Simulation summary

crystal  symmetry  system  method  remark  result
calcium zirconium iridium silicide CaZrIr$_4$Si$_4$  P4/mmm  -  r2SCAN  -  resistivity–mean free path product along the worst axis 26.6 ×10⁻¹⁶ Ω m²
Ga2GeSe  I-42d  -  r2SCAN  -  average linear thermal expansion coefficient at 100 K 5.1 ×10⁻⁶ K⁻¹; average linear thermal expansion coefficient at 200 K 8.1 ×10⁻⁶ K⁻¹; average linear thermal expansion coefficient at 300 K 8.9 ×10⁻⁶ K⁻¹; average linear thermal expansion coefficient at 400 K 9.2 ×10⁻⁶ K⁻¹; average linear thermal expansion coefficient at 500 K 9.3 ×10⁻⁶ K⁻¹; average linear thermal expansion coefficient at 700 K 9.5 ×10⁻⁶ K⁻¹
thallium indium plutonium oxide Tl$_2$InPu$_3$O$_{12}$  C2  -  HSE06  -  calculated smallest direct band-gap energy E$_g$,dir 2.11 eV
Na5Hf2F13  C2/m  Na vacancy, site 4i at 0.16 0 0.43  r2SCAN with HSE06 band edges  further charges may be stable  PL band width W(300 K) for electron capture by the 0 state 1.06 eV
gadolinium aluminum silicide GdAl$_2$Si$_2$  P-3m1  (0001) facet, Al-terminated, with Si beneath  r2SCAN  -  WF 4.21 eV
calcium zinc oxide CaZn$_3$O$_4$  Cm  N$_\text{O}$, 2a (0.31, 0, 0.29)  r2SCAN with HSE06 band edges  further charges may be stable  PL band width W(300 K) for hole capture by the -1 state 0.43 eV
Ti-Co-Al compound Ti$_6$CoAl$_2$  P-62m  -  r2SCAN  -  logarithmic volume derivative of the magnetic moment 4.39; bulk modulus B 123 GPa
silver magnesium plutonium oxide AgMg$_2$PuO$_6$  R3  -  HSE06  -  calculated smallest direct band-gap energy E$_g$,dir 2.01 eV
monoclinic HfO2  P21/c  N on O's site next to Y on Hf's site  HSE06  -  complex binding energy ((N$_\text{O}$-Y$_\text{Hf}$)$^{•••}$ from N$_\text{O}^{••••}$ + Y$_\text{Hf}$′, energy cost of separating the pair) 1.22 eV; complex binding energy ((N$_\text{O}$-Y$_\text{Hf}$)′′ from N$_\text{O}$′ + Y$_\text{Hf}$′, energy cost of separating the pair) -0.42 eV
Mn-Ga compound Mn$_2$Ga$_3$  P4$_1$32  -  r2SCAN  -  average volume per atom 15.5 A^3/atom
barium calcium bismuth oxide Ba$_3$CaBi$_2$O$_9$  P-3m1  (01-12) facet, terminated by a half-occupied layer of O, with BaBi beneath, from the bulk band edges  r2SCAN  -  surface electron affinity 5.06 eV
sodium strontium iridium hydride NaSrIrH$_6$  F-43m  -  HSE06+BSE  -  refractive index at λ = 589 nm from the Bethe–Salpeter equation 2.120